First-principles data

| formula | space group | system | functional | remark | result |
|---|---|---|---|---|---|
| AsHf<sub>2</sub>Mg<sub>2</sub>P<sub>3</sub> | Pm | at 3 GPa | PBEsol | - | N(E) within ~0.2 eV of E<sub>F</sub> 0.184 states/eV per atom |
| Se<sub>0.69</sub>Ge<sub>0.26</sub>Sn<sub>0.05</sub> glass | - | - | r2SCAN with HSE06's shift | a learned potential made the glass; this method failed a lab check: Tauc gap, between like materials | computed Tauc bandgap E<sub>g</sub> 1.610 eV |
| IrO<sub>4</sub>Sr | C2/c | - | r2SCAN | - | formation energy -1.61 eV/atom |
| InO<sub>4</sub>Ru | P2<sub>1</sub>/c | -1.5% biaxial strain in the (001) plane | HSE06 | - | net spin moment 0.50 μB/atom |
| NbFe2Pt9 | P4/mmm | - | r2SCAN | - | Nb 4d partial density of states at the Fermi level per eV per Nb atom 0.29; Fe 3d partial density of states at the Fermi level per eV per Fe atom 0.64; Pt 5d partial density of states at the Fermi level per eV per Pt atom 0.48 |
| LiAg24Sr7F48 | Cmm2 | - | HSE06 | - | V/N 17.4 Å³ per atom |
| C<sub>16</sub>H<sub>28</sub>Cl<sub>2</sub>Pt | P-1 | - | r2SCAN+rVV10 shifted to the HSE06 gap | - | threshold energy for direct absorption of 1 per micrometer 3.96 eV; computed blueshift of the absorption onset from the bandgap 0.03 eV; threshold energy for direct absorption of 10 per micrometer 4.81 eV; linear absorption coefficient (direct transitions, 589 nm) 0.00 per μm; maximum theoretical PV efficiency for a 0.5-micrometer-thick absorber (direct absorption only) 0.0 % |
| MnNbNi<sub>6</sub> | P4/mmm | - | r2SCAN | - | Nb 4d PDOS per atom integrated over occupied states 4.4; occupied Nb 4d band center relative to the Fermi level -3.57 eV; Mn 3d PDOS per atom integrated over occupied states 5.6; occupied Mn 3d band center relative to the Fermi level -2.79 eV; Ni 3d PDOS per atom integrated over occupied states 8.8; occupied Ni 3d band center relative to the Fermi level -2.14 eV |